Computed values

When F5Mn2 [C2/c, No. 15] is calculated with r²SCAN+U, the largest spin moment within a sphere is 3.80 μB and the best other order less best altermagnet is -193 meV per magnetic atom.
When AgF11Te2 [Ima2, No. 46] is calculated with r²SCAN, the energy above hull is 36 meV/atom, the cohesive energy is 3.26 eV/atom, the density is 3.98 g/cm³ and the formation energy with spin-orbit coupling is -2.026 eV/atom.
When Tl2GeSe3 [P-1] is calculated with HSE, the calculated band gap is 1.78 eV. Experimentally, it has a band gap of 1.7 eV (triclinic).
We ran HSE on AuCsF6Rb [Cm, No. 8] (remark: doubtful: the average over energy may be far from the value at the Fermi level itself, and can even change the other way) and found that its density of states within about 0.2 eV of the Fermi level is 0.575 states/eV per atom.